DFT results

We ran DFT-r2SCAN on NbFe4Al8 (No. 139) and found that its formation energy is -0.30 eV/atom.

We ran DFT-r2SCAN on Gd2V2O7 (No. 227) and found that its magnetisation is 0.82 T and its spin polarisation at Fermi level is 100 %.

We ran DFT-HSE06 on BaMgO2 (No. 129) and found that its theoretical least direct gap is 4.35 eV and its theoretical band gap with spin-orbit coupling is 4.19 eV.

When HfNbSnC (No. 164) is calculated with DFT-r2SCAN, the volume is 16.6 Å³/atom.

We ran r2SCAN+rVV10 on RbSnBr2F (No. 11) and found that its distance to the next valence band is 0.28 eV.

We ran DFT-r2SCAN on SnGe3SSe3 (No. 107) and found that its volume is 23.5 Å³/atom.

When K2Na(NH2)3 (No. 84) is calculated with DFT-r2SCAN, the strongest infrared line is 146 cm-1, the strongest infrared line's intensity is 310 km/mol, the total infrared intensity is 2195 km/mol and the highest polar longitudinal frequency is 3453 cm-1.

We ran DFT-r2SCAN on GaB4As3PSb (No. 1) and found that its mean electronic relative permittivity is 10.53 and its long-wavelength refractive index (mean over directions) is 3.245.

When Ge (100) on a PbClF (001) substrate is calculated with r2SCAN+rVV10 with HSE06 band edges, the valence offset (film less substrate) is 2.90 eV and the conduction offset (film less substrate) is -0.719 eV.

We ran r2SCAN+rVV10 on Ag (100) deposited on MoN (10-10) and found that its work of separation is 2.05 J/m², its shortest distance across is 2.16 Å and its contact potential is -0.11 eV.

When Yb2Co3Ga9 (Cmcm) is calculated with DFT-r2SCAN, the mean Bader charge (Yb) is 1.34 e, the mean Bader charge (Co) is -0.54 e and the mean Bader charge (Ga) is -0.12 e.

We ran r2SCAN+rVV10 on Ca2P6O17 (P21) and found that its shear modulus is 31 GPa and its Young's modulus is 76 GPa.

When N at the S position (N_S) in Cu2CdGeSe3S (No. 8) (optimal growth conditions for forming the defect) is calculated with r2SCAN with HSE06 band edges, the formation energy with Fermi level at valence band top (charge 0) is 3.05 eV and the formation energy with Fermi level at valence band top (charge -1) is 3.10 eV.

We ran DFT-r2SCAN on MgPt7Sn2P2 (No. 139) and found that its electrons per atom (filled shells, P 3p) is 3.4 and its band centre from the Fermi level (filled shells, P 3p) is -4.94 eV.

We ran DFT-HSE06 on Y6PdSe2S3 (C2/m) and found that its theoretical band gap is 0.00 eV.

When Zn2MnO3 (No. 9) is calculated with DFT-HSE06, the theoretical band gap is 1.86 eV.

We ran DFT-r2SCAN on Zn3Ga2Se6 (No. 146) (remark: signs depend on the cell's orientation) and found that its Pockels coefficient (r33) is -3.97 pm/V, its Pockels coefficient (r51) is 1.38 pm/V, its Pockels coefficient (r13) is 1.24 pm/V, its Pockels coefficient (r11) is -0.27 pm/V, its Pockels coefficient (r41) is 0.16 pm/V and its Pockels coefficient (r22) is -0.08 pm/V.

When Al2VO5 (001) (No. 63) (14.3 Å thick layer) is calculated with N12, the theoretical band gap is 0.00 eV.

When Ti2MnPt2CuGa2 (No. 115) is calculated with DFT-r2SCAN, the mean Bader basin volume (Ti) is 9.7 Å³, the mean Bader basin volume (Mn) is 12.7 Å³, the mean Bader basin volume (Pt) is 22.0 Å³, the mean Bader basin volume (Cu) is 13.3 Å³ and the mean Bader basin volume (Ga) is 13.3 Å³.

When BeSnAsP (010) (No. 24) (outermost layer As, subsurface a half layer of P and Be2Sn2) is calculated with DFT-r2SCAN, the outer atoms move out from slab middle (As) is -0.07 Å.

When ordered Mg0.5Zn0.5Te (No. 31) is calculated with DFT-r2SCAN (remark: signs depend on the cell's orientation), the second-harmonic coefficient (d33) is -29.8 pm/V, the second-harmonic coefficient (d31) is 13.9 pm/V and the second-harmonic coefficient (d32) is 11.0 pm/V.

We ran DFT-r2SCAN on NaFeHfS3 (No. 2) and found that its energy above hull is 41 meV/atom, its cohesive energy is 4.86 eV/atom, its density is 4.90 g/cm³ and its formation energy with spin-orbit coupling is -1.360 eV/atom.

We ran r2SCAN with HSE06 band edges on a Cu-on-Si antisite defect (Cu_Si) in monoclinic Cu2SiS3 (No. 9) and found that its unpaired electrons (charge -1) is 2, its unpaired electrons (charge -2) is 1 and its unpaired electrons (charge -3) is 0.00.

When KLuCuS3 (No. 63) is calculated with DFT-HSE06, the theoretical band gap is 0.32 eV.